First-principles data

Task: estimate the a photovoltaic cell's simulation (drift-diffusion, with HSE06's gap and AMSET on r2SCAN's bands) result for Ag2InGaTe2Se2 (space group C2).
Answer: power conversion efficiency under lamp illumination 5.67 %, fill factor under lamp illumination 54 %, short-circuit current per unit incident power under lamp illumination 451 mA/W and Voc (lamp illumination) 0.23 V